Computed values

compound  space group  system  functional  remark  result
KNa2DyCl6  R3  -  r2SCAN+rVV10  -  minimum Dy–Cl interatomic distance 2.64 angstrom; minimum Na–Cl interatomic distance 2.71 angstrom; minimum K–Cl interatomic distance 3.00 angstrom
CaTeO4  I41/a  -  r²SCAN  -  formation energy from the elements -1.9 eV/atom
VSe4  C2/c  -  r2SCAN+rVV10  -  DOS-weighted average phonon frequency ωav 171 cm-1; equivalent Debye temperature for the first phonon frequency moment 328 K; largest phonon band gap 77 cm-1; zero-point vibrational energy 31.8 meV/atom; constant-volume specific heat (Cv, 298 K) 0.316 J/(g K)
Pd2NiSb6(10-10) surface  P-31m  22.9 Å film  HSE06  -  electronic DOS in a window of about ±0.2 eV centered on the Fermi energy 0.409 states/eV per atom
C15 YFe2  -  -  r²SCAN  -  reflectivity at 450 nm 48 %; reflectivity at 550 nm 59 %; reflectivity at 633 nm 60 %; reflectivity at 650 nm 61 %
CaCu3Se3  R-3  -  r²SCAN  -  formation energy from the elements -0.8 eV/atom
Cu2(AsO4)Cl  P21/m  -  r2SCAN and HSE06  -  εs 8
Ca2Rh3PdGe4  P-4m2  -  r²SCAN  -  electronic density of states at the Fermi level N(EF) 0.62 per eV per atom
SrSnS3  Pnma  (001) surface, ending in S over Sn  r²SCAN  -  out-of-plane displacement of outer sulfur atoms (positive away from the slab centre) -0.26 angstrom
NiSb2F8·6H2O  P21/c  -  r2SCAN+U+rVV10  -  n(O 2p) per atom summed over filled states 5.0; O 2p-band center vs. VBM (occupied states) -4.01 eV; n(H 1s) per atom summed over filled states 0.3; H 1s-band center vs. VBM (occupied states) -6.86 eV; n(F 2p) per atom summed over filled states 5.6; F 2p-band center vs. VBM (occupied states) -3.10 eV
DyMn2Co3  P63mc  -  r²SCAN  -  ρ 8.53 g/cm^3; ΔE vs. competing phases 85 meV/atom; electronic DOS g(EF) 0.34 per eV per atom
Sr2GaAlSe5  Cmc21  N on Se's site, site 4a at 0 0.31 0.29, in the growth that favours it most  r2SCAN+rVV10 with HSE06 band edges  -  formation energy with the Fermi level at midgap 2.62 eV
Mg4NiPtS8  C2/m  -1.6% uniaxial strain along [100]  PBEsol  -  strain energy Es 1.084 meV/atom; uniaxial stress σ (positive in tension) -1.090 GPa
Mn5Rh6Sn  Immm  -  r²SCAN  -  average net Bader charge per Mn atom 0.83 e; average net Bader charge per Rh atom -0.81 e; average net Bader charge per Sn atom 0.68 e
WC-type MoP(10-10) grown on hexagonal CdSe(11-20)  -  -  r2SCAN+rVV10  this method failed a lab check: work of separation  separation work 0.50 J/m^2
SrPt2SnSi  P4/nmm  -  r²SCAN  -  real part of the relative permittivity at 633 nm -9.3; imaginary part of the dielectric constant at a wavelength of 633 nm 17
La3CuSiSe7  P63  magnesium replacing lanthanum (Mg(La))  r2SCAN+rVV10 with HSE06 band edges  further charges may be stable  acceptor ionization energy (0/-) 0.42 eV; (0/-) charge transition level below the CBM 1.85 eV
FePt2Cd  P4/mmm  -  PBEsol  -  elastic constant C12 104.7 GPa; elastic constant C13 162.6 GPa; elastic constant C33 264.1 GPa; elastic constant C44 83.40 GPa; maximum local spin moment 2.984 Bohr magnetons; MCA energy (positive for easy-axis anisotropy) -0.418 meV/atom
Cs2NaCl3  Cmcm  -  r2SCAN+rVV10  -  electric field gradient (EFG) Vzz at sodium nuclei 0.25 ×10²¹ V/m²; η of the EFG at Na 0.40; modulus of the sodium nuclear quadrupole coupling e²Qq/h 0.624 MHz; highest nuclear quadrupole resonance frequency of sodium 0.320 MHz
BaRhBiSb  Cmcm  -  r2SCAN+rVV10  -  minimum Rh–Sb interatomic distance 2.55 angstrom; minimum Rh–Bi interatomic distance 2.76 angstrom; minimum Ba–Sb interatomic distance 3.65 angstrom
BaPtGeO6  P312  -  r²SCAN  -  mean phonon frequency ⟨ω⟩ for Ba atoms 87 cm-1; mean phonon frequency ⟨ω⟩ for Pt atoms 197 cm-1; mean phonon frequency ⟨ω⟩ for Ge atoms 242 cm-1; mean phonon frequency ⟨ω⟩ for O atoms 441 cm-1
Ag2PTeSe4  P1  -  r2SCAN+rVV10  -  mean Ag Bader volume 21.3 Å³; mean P Bader volume 20.2 Å³; mean Te Bader volume 27.8 Å³; mean Se Bader volume 27.0 Å³
Pd6Ge2Sb  P-62m  -  r²SCAN  -  orbital-resolved DOS at EF for Pd 4d (eV⁻¹ per Pd atom) 0.11; orbital-resolved DOS at EF for Ge 4s (eV⁻¹ per Ge atom) 0.051; orbital-resolved DOS at EF for Ge 4p (eV⁻¹ per Ge atom) 0.21; orbital-resolved DOS at EF for Sb 5s (eV⁻¹ per Sb atom) 0.015; orbital-resolved DOS at EF for Sb 5p (eV⁻¹ per Sb atom) 0.20
Mg4RhIrSn2  P-6m2  -  r²SCAN  -  L* (CIELAB colour) 75; CIELAB a* 3; CIE 1976 b* coordinate 9; chroma (C*ab) 9
open-framework Si (Si24)  -  +2.25% shear strain between [010] and [001]  r²SCAN  -  lowest optical phonon frequency at Γ (imaginary shown as negative) 58.95 cm-1
Hg4ZnS5  I-4m2  +1% uniaxial strain along [100]  r²SCAN  -  strain energy Es 0.377 meV/atom; uniaxial stress σ (positive in tension) 0.492 GPa
K3SbS4  Cmc21  -  r2SCAN and r2SCAN+rVV10  -  max. polar LO freq. 388 cm-1
SrCuSb  P63/mmc  -  r2SCAN+SOC  The undoped crystal's own electrons and holes change the coefficient by 10 μV/K or more up to 10¹⁹ per cm³ at 300 K, up to 10¹⁹ at 600 K and up to 10²⁰ at 900 K, and the second set's often at heavier doping and lower temperature too. Those values hang on the overlap, and on giving electrons and holes the same relaxation time. r2SCAN can close a real gap. HSE06 gives these bands a gap of 0.23 eV  relaxation-time-normalized electrical conductivity of the undoped crystal at room temperature 3.0 ×10¹⁸ per Ω m s; relaxation-time-normalized electrical conductivity of the undoped crystal at 600 K 6.2 ×10¹⁸ per Ω m s; relaxation-time-normalized electrical conductivity of the undoped crystal at 900 K 11 ×10¹⁸ per Ω m s
YScAl  Cmcm  -  r²SCAN  -  volume-normalised absorption cross-section of a small spherical particle in water over 400–700 nm 16 μm²/μm³; volume-normalised absorption cross-section of a small spherical particle in water over 700–1350 nm 5.1 μm²/μm³
FrMnF4·2H2O  C2/c  -  r2SCAN+U  -  average electron effective mass 35.00 m₀
trigonal TiSe2(0001) grown on layered antiperovskite Na4OI2(001)  -  -  r2SCAN+rVV10  this method failed a lab check: work of separation  separation work 0.224 J/m^2
Mg2RuZn3  R-3m  -  r²SCAN  -  ε″ (interband, 0.5 eV) 51; ε″ (interband, 0.75 eV) 25; ε″ (interband, 1 eV) 22; ε″ (interband, 1.25 eV) 23; ε″ (interband, 1.5 eV) 22; ε″ (interband, 2 eV) 16